Computed values

* ScPd2CuGa2 in P-3m1: r2SCAN meta-GGA unit cell volume (6 atoms) 93.14 Å³, volume per atom 15.52 Å³
* Pt4Cd3Al in I4/mmm: optPBE-vdW unit cell volume (16 atoms) 273.2 Å³
* CsSbSe2 in P2_1/c: rVV10 unit cell volume (16 atoms) 580.6 Å³
* Zn4SSe2Te in I-42m: Stillinger-Weber (force field) unit cell volume 376.4 Å³, number of formula units Z 2, volume per atom 23.53 Å³
* Mn5PtNi2 in I4/mmm: DFT (PBEsol) (remark: doubtful) unit cell volume 183.7 Å³, number of atoms in the cell 16, volume per atom 11.48 Å³
* CoRuGeSi in Pmn2_1: DFT (PBE) (remark: doubtful) unit cell volume (Z = 2) 109.4 Å³
* BAl3SbAs3 in P3m1: DFT (PBEsol) unit cell volume 175.7 Å³, number of atoms in the cell 8, volume per atom 21.97 Å³
* ScCuSn in P6_3mc: optB86b-vdW unit cell volume (Z = 2) 113.4 Å³
* LaMo2Si2C in P4/mmm: r2SCAN meta-GGA unit cell volume (Z = 1) 98.39 Å³
* CaMg2Bi2 in P-3m1: HSEsol unit cell volume (5 atoms) 146.8 Å³, volume per atom 29.37 Å³
* Ti3ZrIn2C2 in P-3m1: PET-OMAD-S (machine-learned potential) unit cell volume 247.2 Å³, number of formula units Z 2
* Mg2TeO5 in C2/c: MACE-MPA-0 (machine-learned potential) unit cell volume 366.3 Å³, number of atoms in the cell 32
* Cs4LiAgV2O8 in Cm: PET-OMAD-S+D3(BJ) (machine-learned potential) unit cell volume (Z = 2) 585.3 Å³
* Rb2Zr2O5 in P4/mmm: DFT (PBE) unit cell volume 155.6 Å³, number of formula units Z 1
* AuCuCoSn in Ama2: r2SCAN meta-GGA unit cell volume (16 atoms) 247.2 Å³
* Cu5Zn4Ga in P4/nmm: r2SCAN meta-GGA unit cell volume 251.0 Å³, number of formula units Z 2